Q: What does DFT-r2SCAN give for Bi(TeO3)F [P21/m]?
A: The b-axis hole mass m_h,b is 0.85 m_e, the m_h* along a is 1.8 m_e and the hole effective mass perpendicular to the ab plane is 12 m_e.

Q: What does DFT-r2SCAN give for NdCuAl3 [I4mm]?
A: The a-axis plasma energy is 4.9 eV and the ω_p (E ∥ c) is 4.0 eV.

Q: What does DFT-r2SCAN give for CuAg6Au12 [R-3]?
A: The N(E_F) including spin-orbit coupling is 0.28 per eV per atom.

Task: estimate the DFT-HSE06 result for antisite Si on the O site in glassy SiO (atomic ratio Si:O = 33.3:66.7) (mean value for the sites sampled) (remark: this method missed its lab check; a learned potential made the glass; HSE06 spreads holes too much in silica).
Answer: vertical defect level above E_v, charge state +2 to +1 4.79 eV, vertical trap depth below the conduction band edge for q = +2 → +1 2.70 eV, vertical defect level above E_v, charge state +1 to +2 0.90 eV, vertical trap depth below the conduction band edge for q = +1 → +2 6.59 eV, vertical defect level above E_v, charge state +1 to 0 5.34 eV and vertical trap depth below the conduction band edge for q = +1 → 0 2.15 eV

Task: estimate the DFT-r2SCAN result for the W-Pt-Cu compound WPt6Cu [No. 123].
Answer: free-carrier plasma energy without interband screening 3.41 eV, lowest unscreened intraband plasma energy over electric-field directions 2.86 eV, Q_LSP (−ε′/ε″) at 633 nm 0.20, total solar absorptance of an opaque surface 32 %, daylight transmittance of a 10 nm film 9 % and width of the hyperbolic region 0.00 eV

Q: What does r2SCAN+rVV10 shifted to the HSE06 gap give for Ag3 Sb1 Te3 [No. 148]?
A: The theoretical offset of the absorption onset above the band gap is 0.24 eV, the photon energy at which the direct absorption coefficient reaches 10 μm⁻¹ is 1.22 eV, the α_dir(589 nm) is 80 per μm and the ideal solar cell efficiency η (thickness L = 0.5 μm, direct absorption) is 24.4 %.

Task: estimate the DFT-r2SCAN result for the Zr-Ta-V compound Zr3TaV8 [No. 160].
Answer: d(log moment)/d(log volume) 7.52 and B 108 GPa

Q: What does DFT-r2SCAN give for the (100) surface of La2Mn3ZnGe4 [P42/mcm]?
A: The work function φ is 3.55 eV.

Task: estimate the DFT-r2SCAN result for a dilute H solute in 211 MAX phase Zr2AlC.
Answer: solution energy of H on the C site 0.90 eV, solution energy of H on the C site at saturation 1.95 eV and volume change per H atom substituting for C -2.2 Å^3

Task: estimate the DFT-r2SCAN result for the barium rhodium fluoride BaRhF5 [No. 15].
Answer: D_calc 4.39 g/cm³

Q: What does r2SCAN+rVV10 give for the cesium plutonium zirconium sulfide Cs3Pu2ZrS6 [No. 12]?
A: The magnetic moment per atom is 0.00 Bohr magnetons per atom.

Task: estimate the r2SCAN+U result for the lanthanum nickel oxide LaNiO2 [No. 123].
Answer: plasma energy 1.16 eV, rms band velocity at the Fermi level 2.32 ×10⁵ m/s, product of electrical resistivity ρ and carrier mean free path λ 97.7 ×10⁻¹⁶ Ω m², lowest plasma frequency ω_p 0.54 eV, largest intraband plasma frequency 1.85 eV and resistivity–mean free path product along the best axis 37.1 ×10⁻¹⁶ Ω m²

Task: estimate the r2SCAN with HSE06 band edges result for a B vacancy in B3 Ba1 Cs1 O6 [No. 150] (Wyckoff position 6g (0.2, 0.58, 0.71), chemical potential limit giving the lowest defect formation energy).
Answer: formation energy with the Fermi level at midgap 3.36 eV

Q: What does DFT-r2SCAN give for the barium manganese oxide Ba2MnO3 [No. 62]?
A: The ΔH_f is -2.51 eV atom⁻¹.

Task: estimate the r2SCAN+rVV10 with HSE06 band edges result for a C-on-P substitution in barium phosphide BaP3 [No. 12] (4i, frac. coords. 0.41 0 0.02, growth conditions minimizing the defect's E_form).
Answer: formation energy with the Fermi level at midgap 2.10 eV

Task: estimate the r2SCANh result for Ag2 Ba2 Bi2 Pb1 Te4 [No. 166].
Answer: ΔH_f -0.88 eV atom⁻¹

Task: estimate the DFT-r2SCAN result for Ba1 N2 O4 Zr3 [No. 8].
Answer: theoretical smallest valence-to-conduction band separation at the same k-point 3.46 eV

Q: What does DFT-r2SCAN give for the (10-11) surface of SmOs2 [P63/mmc] (ending in half a plane of Os over SmOs)?
A: The mean in-plane tensile surface stress is 3.0 N/m.

Q: What does DFT-r2SCAN give for the Ba-Sr-In compound Ba2SrIn2 [No. 127]?
A: The magnetic moment per atom is 0.04 Bohr magnetons per atom.

Q: What does DFT-PBEsol give for neutral antisite Y on the Pt sublattice (next to 4 Cu, 5 Pt and 3 Y) in Y-Pt-Cu compound Y2Pt5Cu5 [No. 47] (24-atom supercell, elemental reference states)?
A: The defect formation enthalpy ΔH_f is 0.71 eV.

Task: estimate the r2SCAN with HSE06 band edges result for an As vacancy in calcium gallium arsenide Ca5Ga2As6 [No. 55] (Wyckoff position 4h (0.02, 0.41, 0.5)).
Answer: transition level ε(+1/0) measured from the VBM 0.34 eV, donor ionization energy (+1/0) 0.36 eV, acceptor ionization energy (0/-1) 0.40 eV and transition level ε(0/-1) measured down from the CBM 0.31 eV

Q: What does DFT-r2SCAN give for digallium pentatelluride (Ga2Te5) [No. 87]?
A: The rate of change of band-gap energy with temperature at 300 K is -0.39 meV/K, the zero-point renormalization of the band gap is -41 meV, the E_g(300 K) − E_g(static lattice) is -131 meV, the thermal shift of the energy gap on going from 0 to 300 K is -90 meV and the mean optical dielectric constant is 13.10.

Task: estimate the r2SCAN with HSE06 band edges result for Ho on AlP(001) (remark: this method failed a lab check: a barrier's change between two contacts on one III–V crystal; this method failed a lab check: a barrier's change between two nitrides or other such compounds on Si or Ge; 4f levels left out).
Answer: barrier height Φ_Bn 0.272 eV and barrier height Φ_Bp 1.99 eV

Q: What does r2SCAN+rVV10 give for Ga1 Se2 Te3 Y6 [No. 12]?
A: The G-modulus is 42 GPa and the Young's modulus of elasticity is 105 GPa.

Task: estimate the DFT-r2SCAN result for the scandium tungsten nitride ScW3N6 [No. 193].
Answer: D_calc 9.47 g/cm³, cohesive energy 6.36 eV atom⁻¹ and density of states at the Fermi energy 0.46 per eV per atom

Q: What does DFT-r2SCAN give for the lanthanum platinum copper silicide La2Pt4CuSi3 [No. 115]?
A: The magnitude of C_Q(Cu) is 15.9 MHz and the highest-frequency Cu NQR line is 7.97 MHz.

Task: estimate the DFT-r2SCAN result for the barium rhodium ruthenium oxide Ba2RhRuO6 [No. 12].
Answer: average Ba Bader charge 1.60 e, average Rh Bader charge 1.47 e, average Ru Bader charge 2.01 e and average O Bader charge -1.11 e

Q: What does DFT-r2SCAN give for the Ca-Cu-In compound Ca2Cu7In12 [No. 147]?
A: The theoretical bandgap energy is 0.00 eV.

Q: What does DFT-r2SCAN give for Mg3 S5 Se1 Zn3 [No. 156] (remark: without LO-TO splitting)?
A: The maximum zone-center phonon frequency (no LO-TO splitting) is 413 cm⁻¹.

Q: What does r2SCAN+rVV10 with HSE06 band edges give for Sb2Te(0001) (P-3m1)/CaPtF6(01-12) (R-3) (remark: this method failed a lab check: a barrier's change between two metals on one substrate)?
A: The barrier height Φ_Bn is 0.84 eV and the barrier height Φ_Bp is 3.81 eV.

Task: estimate the DFT-HSE06 result for O_i at the CoSi2(111)/Si(111) interface, type B (areal density 1.95 × 10¹⁴ cm⁻²) (remark: the contact is strongly strained; an idealized interface; the same calculation in r2SCAN failed its lab check).
Answer: segregation energy from bulk Si 0.02 eV, segregation energy E_seg from the CoSi2 interior -0.97 eV and partitioning energy (bulk CoSi2 minus bulk Si) 0.99 eV

Q: What does DFT-HSE06 give for the platinum manganese boride PtMn3B2 [No. 42]?
A: The magnetic moment per atom is 1.94 Bohr magnetons per atom.